Laboratory data

According to lab measurements, Sr2RuO4 (polycrystal) has a Sommerfeld coefficient of 45 mJ/(mol K²). In the laboratory, Cd2Re2O7 shows a Sommerfeld coefficient of 30 mJ/(mol K²). In the laboratory, La0.8Rh4P12 (Im-3, filled skutterudite, approximate, high-pressure synthesized) shows a Sommerfeld coefficient of 25 mJ/(mol K²). According to lab measurements, CeSn3 (Pm-3m, AuCu3 type, low-temperature linear term) has a Sommerfeld coefficient of 53 mJ/(mol K²). In the laboratory, Cu shows a Sommerfeld coefficient of 0.7 mJ/(mol K²). According to lab measurements, Co has a Sommerfeld coefficient of 5 mJ/(mol K²). In the laboratory, Ag shows a Sommerfeld coefficient of 0.62 mJ/(mol K²). According to lab measurements, CeAl3 (low-temperature limit, heavy-electron state) has a Sommerfeld coefficient of 1600 mJ/(mol K²). According to lab measurements, Cu0.4Ti0.6 (amorphous, melt-spun ribbon) has a Sommerfeld coefficient of 4.8 mJ/(mol K²). According to lab measurements, Ti0.806Mo0.194 has a Sommerfeld coefficient of 7.1 mJ/(mol K²). In the laboratory, NbC0.91 shows a Sommerfeld coefficient of 2.5 mJ/(mol K²). In the laboratory, CeAl3 (very low temperature linear term) shows a Sommerfeld coefficient of 1620 mJ/(mol K²). In the laboratory, LiV2O4 (Fd-3m, spinel, approximate, low temperature) shows a Sommerfeld coefficient of 399 mJ/(mol K²). According to lab measurements, Ga has a Sommerfeld coefficient of 0.6 mJ/(mol K²). In the laboratory, Mo0.61C0.39 (polycrystal, eta-MoC1-x, hexagonal) shows a Sommerfeld coefficient of 2.3 mJ/(mol K²). In the laboratory, Ni0.7560Al0.2440 shows a Sommerfeld coefficient of 8.4 mJ/(mol K²). According to lab measurements, Cd has a Sommerfeld coefficient of 0.69 mJ/(mol K²). According to lab measurements, LaGa2 has a Sommerfeld coefficient of 5.1 mJ/(mol K²). In the laboratory, CeRu2Si2 (I4/mmm, ThCr2Si2 type, approximate, low temperature) shows a Sommerfeld coefficient of 350 mJ/(mol K²). In the laboratory, Th shows a Sommerfeld coefficient of 4.3 mJ/(mol K²). In the laboratory, Al shows a Sommerfeld coefficient of 1.3 mJ/(mol K²). In the laboratory, MgCNi3 (Pm-3m, cubic anti-perovskite) shows a Sommerfeld coefficient of 34 mJ/(mol K²). According to lab measurements, CeIn3 (Pm-3m, AuCu3 type, antiferromagnetic state, low temperature) has a Sommerfeld coefficient of 130 mJ/(mol K²). In the laboratory, Pb (fcc) shows a Sommerfeld coefficient of 3 mJ/(mol K²). In the laboratory, CeAl3 (low-temperature limit, heavy-fermion state) shows a Sommerfeld coefficient of 1600 mJ/(mol K²). In the laboratory, W (Im-3m, A2 (bcc)) shows a Sommerfeld coefficient of 0.95 mJ/(mol K²). According to lab measurements, CsOs2O6 (Fd-3m, β-pyrochlore, approximate) has a Sommerfeld coefficient of 40 mJ/(mol K²). According to lab measurements, Nb0.6Rh0.4 (P42/mnm, σ) has a Sommerfeld coefficient of 3.5 mJ/(mol K²). According to lab measurements, ThNi4Al (polycrystal, Haucke compound) has a Sommerfeld coefficient of 14 mJ/(mol K²). In the laboratory, CePt (Cmcm, CrB type, low-temperature value, magnetically ordered state) shows a Sommerfeld coefficient of 100 mJ/(mol K²). According to lab measurements, Th (Fm-3m, α, A1) has a Sommerfeld coefficient of 4.3 mJ/(mol K²). According to lab measurements, YAl2 has a Sommerfeld coefficient of 5.5 mJ/(mol K²).